| crystal | symmetry | theory | formation energy from the elements [eV atom⁻¹] |
|---|---|---|---|
| Nb3V3Sn2 | Pmm2 | r2SCAN | -0.12 |
| Ca16Zr15TiO48 | P-1 | r2SCAN0 | -3.63 |